C15H14BrCuN3O2 (P-1); r²SCAN+rVV10 shifted to the HSE06 gap; principal refractive index at 589 nm (33° from a): 1.62; n (λ = 589 nm, E at 32° to b): 1.73; refractive index n for 589 nm light polarised at 26° to the c axis: 1.88
monoclinic Ce2Te7O17Br2 (No. 13); r²SCAN shifted to the HSE06 gap; refractive index n at 589 nm for polarisation normal to (100): 2.25; n_c(589 nm): 2.28; n_b(589 nm): 2.32
tetragonal K4ThMo4O16 (No. 88); r²SCAN shifted to the HSE06 gap; ordinary-ray index of refraction at a wavelength of 589 nm: 1.88; n_c(589 nm): 1.87
monoclinic SrMnSn2Br8 (No. 10); r²SCAN+U+rVV10 shifted to the HSE06 gap; principal refractive index at 589 nm (39° from a): 2.21; n_b(589 nm): 2.23; refractive index n for 589 nm light polarised at 40° to the c axis: 2.25
CsGdMgSe3 (Cmcm); r²SCAN+rVV10 shifted to the HSE06 gap; index of refraction along a at a wavelength of 589 nm: 2.35; n_b(589 nm): 2.22; n_c(589 nm): 2.32
AgCrHfS4 (P2/m); r²SCAN shifted to the HSE06 gap; refractive index n for 589 nm light polarised at 11° to the c axis: 3.25; principal refractive index at 589 nm (15° from a): 3.60; n_b(589 nm): 3.79
monoclinic NaTlAc2Te4 (No. 10); r²SCAN+rVV10 shifted to the HSE06 gap; index of refraction at 589 nm almost perpendicular to the ab-plane: 2.88; n_b(589 nm): 3.01; principal refractive index at 589 nm (3° from a): 3.01
triclinic Zn3(AsO4)2·4H2O (No. 2); r²SCAN shifted to the HSE06 gap; n (λ = 589 nm, E at 34° to b): 1.67; principal refractive index at 589 nm (32° from a): 1.68; refractive index n for 589 nm light polarised at 21° to the c axis: 1.70